{"formula": "triclinic Rb2AgPS4", "sg": "P-1, No. 2", "xc": "r²SCAN+rVV10", "mean Rb Bader volume [Å^3]": 28.1, "mean Ag Bader volume [Å^3]": 21.8, "mean P Bader volume [Å^3]": 10.4, "mean S Bader volume [Å^3]": 31.1}
{"formula": "Sr3Au2Sb2", "sg": "C2/m", "xc": "r²SCAN+rVV10", "mean Sr Bader volume [Å^3]": 20.2, "mean Au Bader volume [Å^3]": 30.4, "mean Sb Bader volume [Å^3]": 43.9}
{"formula": "triclinic C22H12N6NiS4", "sg": "P-1, No. 2", "xc": "r²SCAN+rVV10", "mean Ni Bader volume [Å^3]": 13.3, "mean C Bader volume [Å^3]": 9.9, "mean N Bader volume [Å^3]": 18.9, "mean H Bader volume [Å^3]": 5.6, "mean S Bader volume [Å^3]": 27.3}
{"formula": "trirutile CrTa2O6", "sg": "P42/mnm, No. 136", "xc": "r²SCAN+U", "mean Cr Bader volume [Å^3]": 8.4, "mean Ta Bader volume [Å^3]": 9.3, "mean O Bader volume [Å^3]": 12.5}
{"formula": "orthorhombic LaNiRu", "sg": "Imma, No. 74", "xc": "r2SCAN meta-GGA", "mean La Bader volume [Å^3]": 19.4, "mean Ni Bader volume [Å^3]": 14.7, "mean Ru Bader volume [Å^3]": 18.6}
{"formula": "tetragonal Ra2US6", "sg": "P42/nmc, No. 137", "xc": "r²SCAN+rVV10", "mean Ra Bader volume [Å^3]": 29.7, "mean U Bader volume [Å^3]": 18.8, "mean S Bader volume [Å^3]": 27.7}
{"formula": "monoclinic C12H6Br2Cu2FeN8", "sg": "C2/c, No. 15", "xc": "r²SCAN+rVV10", "mean Cu Bader volume [Å^3]": 13.3, "mean Fe Bader volume [Å^3]": 7.5, "mean C Bader volume [Å^3]": 10.7, "mean N Bader volume [Å^3]": 14.4, "mean H Bader volume [Å^3]": 5.8, "mean Br Bader volume [Å^3]": 35.7}
{"formula": "orthorhombic CsPuSeF2", "sg": "Cmcm, No. 63", "xc": "r²SCAN+rVV10", "mean Cs Bader volume [Å^3]": 35.2, "mean Pu Bader volume [Å^3]": 20.6, "mean Se Bader volume [Å^3]": 36.9, "mean F Bader volume [Å^3]": 16.8}